Calculated properties

orthorhombic SrPt [Pnma]; r2SCAN meta-GGA; colour CIELAB (L*) 71; colour CIELAB (a*) 4; colour CIELAB (b*) -1; colour CIELAB (C*) 4
orthorhombic Mg2ZnIn [Pmmm]; r2SCAN meta-GGA; colour CIELAB (L*) 92; colour CIELAB (a*) -4; colour CIELAB (b*) -3; colour CIELAB (C*) 5
L21 TmAg2In; r2SCAN meta-GGA; colour CIELAB (L*) 82; colour CIELAB (a*) -3; colour CIELAB (b*) 7; colour CIELAB (C*) 8
monoclinic Sr2Pd6As [C2/m]; r2SCAN meta-GGA; colour CIELAB (L*) 75; colour CIELAB (a*) 3; colour CIELAB (b*) 3; colour CIELAB (C*) 4
tetragonal Ba2MgZn4Sn3 [P-4m2]; r2SCAN meta-GGA; colour CIELAB (L*) 79; colour CIELAB (a*) -1; colour CIELAB (b*) 0.00; colour CIELAB (C*) 1
hexagonal Ti10Ge3Si3 [P-62m]; r2SCAN meta-GGA; colour CIELAB (L*) 78; colour CIELAB (a*) 1; colour CIELAB (b*) 7; colour CIELAB (C*) 7
tetragonal Fe3Sn [I4/mmm]; r2SCAN meta-GGA; colour CIELAB (L*) 75; colour CIELAB (a*) 4; colour CIELAB (b*) -2; colour CIELAB (C*) 5
orthorhombic Sr6Au5Sn [Immm]; r2SCAN meta-GGA; colour CIELAB (L*) 78; colour CIELAB (a*) 4; colour CIELAB (b*) 33; colour CIELAB (C*) 33
hexagonal Nb2ZnC [P6_3/mmc]; r2SCAN meta-GGA; colour CIELAB (L*) 75; colour CIELAB (a*) 5; colour CIELAB (b*) 3; colour CIELAB (C*) 6
tetragonal HfAl8 [I4/mmm]; r2SCAN meta-GGA; colour CIELAB (L*) 90; colour CIELAB (a*) 0.00; colour CIELAB (b*) 0.00; colour CIELAB (C*) 0.00
cubic Ti2FeRh [Fm-3m]; r2SCAN meta-GGA; colour CIELAB (L*) 80; colour CIELAB (a*) -1; colour CIELAB (b*) 7; colour CIELAB (C*) 7
trigonal AcAlIO6 [P312]; r2SCAN meta-GGA; colour CIELAB (L*) 44; colour CIELAB (a*) 1; colour CIELAB (b*) -5; colour CIELAB (C*) 5